1. CuPdO2 (Pmna): r²SCAN and HSE06 strongest infrared line wavenumber 599 1/cm, maximum IR mode intensity 477 km/mol, summed IR intensity ΣI_IR 1435 km/mol, frequency of the highest polar LO mode 659 1/cm
2. Ba2NF (R-3m): r²SCAN strongest infrared line wavenumber 53 1/cm, maximum IR mode intensity 1998 km/mol, summed IR intensity ΣI_IR 3352 km/mol, frequency of the highest polar LO mode 436 1/cm
3. Mn4CsCl9 (I41/a): r²SCAN+U+rVV10 and HSE06 strongest infrared line wavenumber 202 1/cm, maximum IR mode intensity 691 km/mol, summed IR intensity ΣI_IR 2207 km/mol, frequency of the highest polar LO mode 290 1/cm
4. SrBiSbO6 (P-31c): r²SCAN strongest infrared line wavenumber 482 1/cm, maximum IR mode intensity 2595 km/mol, summed IR intensity ΣI_IR 5308 km/mol, frequency of the highest polar LO mode 649 1/cm